Computed values

FeSc$_{3}$Si$_{3}$ [Pnma, No. 62]; DFT (r2SCAN); electronic DOS at the Fermi energy: 0.40 per eV per atom
ZnCu$_{2}$SiSe$_{2}$S$_{2}$ [Pmn2$_{1}$, No. 31]; DFT (r2SCAN); crystallographic density D$_{x}$: 4.72 g cm⁻³; decomposition energy (negative if stable): 18 meV per atom; cohesive energy (E$_{coh}$): 3.68 eV atom⁻¹
Ga$_{2}$CuAuTe$_{4}$ [I$\bar{4}$2m, No. 121]; WC; softest optical mode frequency at q = 0 (negative if unstable): 35.80 1/cm
4H-carborundum [P6$_{3}$mc, No. 186], C-S pair (C$_\text{Si}$–S$_\text{C}$); hybrid DFT (HSE06) (remark: C_Si–S_C(+2) can rearrange into a lower defect; C_Si–S_C can rearrange into a lower defect); complex binding energy for Fermi level at the valence band maximum (positive means attraction): 0.82 eV